First-principles data

We ran DFT-PBEsol on Mg3Zn4O7 (space group R3m) and found that its unit cell volume (hexagonal axes, Z = 3) is 496.8 Å³.

When Ag2Ni3Sn2 (space group No. 8) is calculated with MACE-MPA-0 (machine-learned potential), the unit cell volume is 240.9 Å³ and the number of atoms in the cell is 14.

When Al3InN4 (space group No. 186) is calculated with DFT-PBEsol, the unit cell volume is 185.1 Å³ and the number of formula units Z is 2.

When Li2CdSnTe4 (space group No. 121) is calculated with DFT-HSE06, the unit cell volume (Z = 2) is 530.4 Å³.